DFT results

PBEsol+DMFT gives the (1 1 0) surface plane of VRuIrGa [F-43m, No. 216] (4.2 Å thick film) an electronic heat capacity coefficient γ of 6.736 mJ/(mol K²).
PBEsol+DMFT predicts that MgRh4CoGa2 [P4/mmm, No. 123] (shear strain of +2.4% between the [001] and [110] directions) has an electronic heat capacity coefficient γ of 4.064 mJ/(mol K²).
PBEsol+DMFT gives V4N [Cmmm, No. 65] an electronic heat capacity coefficient γ of 7.045 mJ/(mol K²).
PBEsol+DMFT gives Ni2CoCuIn2 [P3m1] (+3% biaxial strain in the (0001) plane) an electronic heat capacity coefficient γ of 20.430 mJ/(mol K²).
PBEsol+DMFT gives MoHf2C3 [P3m1, No. 156] an electronic heat capacity coefficient γ of 10.722 mJ/(mol K²).
PBEsol+DMFT gives Ir2NiSn [P4/mmm, No. 123] an electronic heat capacity coefficient γ of 9.232 mJ/(mol K²).
PBEsol+DMFT gives YCoAl5 [P4/mmm, No. 123] (+2% strain applied along the [100] axis) an electronic heat capacity coefficient γ of 4.774 mJ/(mol K²).
PBEsol+DMFT predicts that the (0 0 1) surface plane of Ir2Co5 [C2/m, No. 12] (16.8 Å thick film) has an electronic heat capacity coefficient γ of 70.21 mJ/(mol K²).